Simulation summary

Crystal  Space group  Functional  Remark  Result  measured
monoclinic C4H18Cl4MnN8O4  P21/c, #14  r²SCAN+rVV10  -  E above hull 44 meV atom⁻¹; cohesion energy 4.08 eV/atom; mass density 1.84 g/cm3  -
CoUO4  Imma  r²SCAN+U  -  E above hull 10 meV atom⁻¹; mass density 8.10 g/cm3  -
trigonal KCsPH  P3m1, #156  r²SCAN+rVV10  -  E above hull 40 meV atom⁻¹; cohesion energy 2.31 eV/atom; mass density 2.85 g/cm3  -
monoclinic Cs6I3Br2F  C2/m, #12  r²SCAN+rVV10  -  E above hull 74 meV atom⁻¹; cohesion energy 3.07 eV/atom; mass density 4.03 g/cm3; formation enthalpy with spin-orbit coupling -1.993 eV/atom  -
monoclinic PuCu2Sr2S5  C2/m, #12  DFT (r2SCAN)  -  E above hull 0.0 meV atom⁻¹; cohesion energy 4.60 eV/atom; mass density 5.41 g/cm3; formation enthalpy with spin-orbit coupling -1.667 eV/atom  -
triclinic C10H9NO3  P-1, #2  r²SCAN+rVV10  -  E above hull 195 meV atom⁻¹; cohesion energy 5.13 eV/atom; mass density 1.52 g/cm3  -
monoclinic CuCr2O7·2H2O  P21/c, #14  r²SCAN+rVV10  -  E above hull 0.0 meV atom⁻¹; cohesion energy 4.29 eV/atom; mass density 3.11 g/cm3  CuCr2O7(H2O)2 (triclinic, P-1): density = 2.286 g/cm³ (291 K)
tetragonal Pu2Rb2O5  P4/mmm, #123  r²SCAN+U  -  E above hull 122 meV atom⁻¹; mass density 7.23 g/cm3  -
orthorhombic CrYS3  Pnma, #62  DFT (r2SCAN)  -  E above hull 32 meV atom⁻¹; cohesion energy 4.99 eV/atom; mass density 4.33 g/cm3  -
rhombohedral Ti(SO4)2 (titanium(IV) sulfate)  R3, #146  DFT (r2SCAN)  -  E above hull 13 meV atom⁻¹; cohesion energy 4.89 eV/atom; mass density 2.69 g/cm3  -
SrAgSb  P63/mmc  r²SCAN+rVV10  -  E above hull 0.0 meV atom⁻¹; cohesion energy 3.51 eV/atom; mass density 6.27 g/cm3; formation enthalpy with spin-orbit coupling -0.870 eV/atom  -
monoclinic C4H7NO4 (aspartic acid)  C2/c, #15  r²SCAN+rVV10  -  E above hull 108 meV atom⁻¹; cohesion energy 4.66 eV/atom; mass density 1.74 g/cm3  -
NaIF4  I4/mcm  DFT (r2SCAN)  -  E above hull 36 meV atom⁻¹; cohesion energy 2.93 eV/atom; mass density 3.98 g/cm3; formation enthalpy with spin-orbit coupling -1.961 eV/atom  -
NiC4N6  P42/mnm  DFT (r2SCAN)  -  E above hull 323 meV atom⁻¹; cohesion energy 5.49 eV/atom; mass density 1.96 g/cm3  -
orthorhombic NpZnCsSe3  Cmcm, #63  r²SCAN+rVV10  -  E above hull 0.0 meV atom⁻¹; cohesion energy 4.07 eV/atom; mass density 6.00 g/cm3; formation enthalpy with spin-orbit coupling -1.458 eV/atom  -
triclinic C8H7N9O8  P-1, #2  r²SCAN+rVV10  -  E above hull 663 meV atom⁻¹; cohesion energy 4.53 eV/atom; mass density 1.83 g/cm3  -
trigonal V2InBiO8  P-3m1, #164  DFT (r2SCAN)  -  E above hull 87 meV atom⁻¹; cohesion energy 5.17 eV/atom; mass density 5.08 g/cm3; formation enthalpy with spin-orbit coupling -2.066 eV/atom  -
Sr2MgUO6  P21/c  DFT (r2SCAN)  -  E above hull 9 meV atom⁻¹; cohesion energy 6.09 eV/atom; mass density 6.42 g/cm3; formation enthalpy with spin-orbit coupling -3.335 eV/atom  -
orthorhombic Mn3O5B  Pbam, #55  r²SCAN+U  -  E above hull 0.0 meV atom⁻¹; mass density 4.57 g/cm3  -
Ba2TeCl2  P-3m1  r²SCAN+rVV10  -  E above hull 18 meV atom⁻¹; cohesion energy 4.56 eV/atom; mass density 4.29 g/cm3; formation enthalpy with spin-orbit coupling -2.643 eV/atom  -
trigonal RaBPO5  P3221, #154  DFT (r2SCAN)  -  E above hull 0.0 meV atom⁻¹; cohesion energy 6.02 eV/atom; mass density 5.34 g/cm3; formation enthalpy with spin-orbit coupling -2.867 eV/atom  -
orthorhombic NiTeO3 (nickel tellurite)  Pnma, #62  r²SCAN+U  -  E above hull 44 meV atom⁻¹; mass density 6.63 g/cm3; formation enthalpy with spin-orbit coupling -1.171 eV/atom  -
C8H8DyNO9  P-1  r²SCAN+rVV10  4f levels left out  E above hull 113 meV atom⁻¹; mass density 2.61 g/cm3  -
monoclinic HfSrF6  P21/c, #14  DFT (r2SCAN)  -  E above hull 15 meV atom⁻¹; cohesion energy 5.85 eV/atom; mass density 4.93 g/cm3; formation enthalpy with spin-orbit coupling -4.166 eV/atom  -
triclinic KC3O5N4H  P-1, #2  DFT (r2SCAN)  -  E above hull 711 meV atom⁻¹; cohesion energy 4.53 eV/atom; mass density 2.04 g/cm3  -
monoclinic CsI2  C2/m, #12  r²SCAN+rVV10  -  E above hull 51 meV atom⁻¹; cohesion energy 2.41 eV/atom; mass density 3.89 g/cm3; formation enthalpy with spin-orbit coupling -1.175 eV/atom  -
rhombohedral PuHBr2  R3m, #160  r²SCAN+rVV10  -  E above hull 0.0 meV atom⁻¹; cohesion energy 3.80 eV/atom; mass density 7.16 g/cm3  -
monoclinic ScPdLa2O6  C2/m, #12  DFT (r2SCAN)  -  E above hull 66 meV atom⁻¹; cohesion energy 6.25 eV/atom; mass density 6.57 g/cm3  -
BaUZrO6  P-31c  DFT (r2SCAN)  -  E above hull 74 meV atom⁻¹; cohesion energy 6.83 eV/atom; mass density 6.00 g/cm3; formation enthalpy with spin-orbit coupling -3.499 eV/atom  -
tetragonal UCs2Br2Cl4  I4/mmm, #139  r²SCAN+U  -  E above hull 3 meV atom⁻¹; mass density 4.10 g/cm3  -
C16H11MnN4O3  P-1  r²SCAN+rVV10  -  E above hull 294 meV atom⁻¹; cohesion energy 5.27 eV/atom; mass density 1.74 g/cm3  -
orthorhombic Sn2O(CN2) (tin(II) oxide carbodiimide)  Pccn, #56  DFT (r2SCAN)  -  E above hull 78 meV atom⁻¹; cohesion energy 4.82 eV/atom; mass density 4.75 g/cm3; formation enthalpy with spin-orbit coupling -0.386 eV/atom  -